Computed values

We ran DFT-PBE on CFe3Zr3 [Fd-3m, no. 227] (remark: another spin order may be lower) and found that its magnetic moment is 4.53 μB/formula unit.
When BrCl2Ti [P1, no. 1] is calculated with rVV10 (remark: another spin order may be lower), the magnetic moment is 1.0 μB/formula unit.